First-principles data

With DFT-PBEsol, we obtain for tetragonal Ca₅GaGe₂ [I4/mcm] an electronic DOS in a window of about ±0.4 eV centered on the Fermi energy of 0.647 states/eV per atom. With r2SCAN+rVV10, we obtain for a random alloy of Pb0.875Cr0.125S [Fm-3m] an E_form of -0.65 eV/atom. Calculations on trigonal BaSi2 [P-3m1] with isotropic Eliashberg theory in PBEsol yield an isotropic Eliashberg T_c of 0.3 K. In the lab, it shows a superconducting temperature of 6.8 K (EuGe2 type). Calculations on monoclinic Sn₃GeO₅ [P2₁] with GW (G0W0@r2SCAN) yield a calculated E_gap of 2.91 eV.